Calculated properties

LuCu2O4 [#88] was studied in vdW-DF2, where its average DOS within approximately ±0.4 eV of the Fermi level equals 0.477 states/eV per atom and its largest on-site spin moment equals 0.000 μB.
Sc2FeC2 [#12] was studied in DFT-r2SCAN, where its stiffness coefficient c44 equals 41.1 GPa, its stiffness coefficient c55 equals 78.6 GPa, its stiffness coefficient c66 equals 66.7 GPa, its stiffness coefficient c15 equals 11.1 GPa, its stiffness coefficient c25 equals -12.8 GPa and its stiffness coefficient c35 equals 18.9 GPa.
Within DFT-r2SCAN, Mg6Pd5Zn [Immm] is found to have a formation energy of -0.62 eV atom⁻¹.
RbCeTiS4 [#11] was studied in r2SCAN+rVV10, where its magnetisation μ0M equals 0.060 T.
Within DFT-r2SCAN, TaPt4Zn3 [#123] is found to have an average QTAIM atomic volume of Ta of 13.0 Å^3, an average QTAIM atomic volume of Pt of 18.4 Å^3 and an average QTAIM atomic volume of Zn of 10.3 Å^3.
Within r2SCAN+U, BaNi2(PO4)2 [#148] (for T = 300 K) is found to have a wavenumber below which vibrational modes carry 50% of the heat current of 67 cm^-1 and a wavenumber below which vibrational modes carry 90% of the heat current of 215 cm^-1.
Within r2SCAN+U+rVV10, CdMnCl6 [#166] is found to have an energy above the convex hull of 130 meV per atom and a crystallographic density Dx of 2.28 g/cm3.
Within r2SCAN+rVV10, LaHICl [#186] (for T = 300 K) is found to have a median heat-carrier speed in the least thermally conductive direction of 1.3 km/s and a median phonon scattering time for heat-carrying modes in the direction of poorest heat conduction of 61 ps.
Rh2ZnIn [#123] (+2% (110) biaxial strain) was studied in DFT-r2SCAN, where its unit-cell parameter a equals 3.112 Å, its c lattice constant equals 6.278 Å, its crystallographic density Dx equals 10.55 g/cm3, its mean nearest-neighbour distance equals 2.642 Å, its shortest center-to-vertex distance in the In coordination polyhedron equals 2.731 Å and its distance from In to its farthest first-shell neighbor equals 3.139 Å.
RbMoBr3Cl3 [#8] was studied in r2SCAN+U+rVV10, where its magnitude of the Mo quadrupole coupling constant equals 5.48 MHz and its frequency of the uppermost Mo NQR line equals 1.64 MHz.
Within r2SCAN+rVV10, melt-quenched amorphous ZrO2–Al2O3–SiO2–HfO2 (70.8 mol% ZrO2, 12.4 mol% Al2O3, 9 mol% SiO2, 7.9 mol% HfO2) (remark: a learned potential made the glass; this method failed its lab check; its conductivities tend to be low) is found to have a κAF(600 K) of 1.18 W m⁻¹ K⁻¹.
Within DFT-HSE06, Cs3Np2OCl10 [#139] is found to have a calculated VBM–CBM gap of 1.13 eV.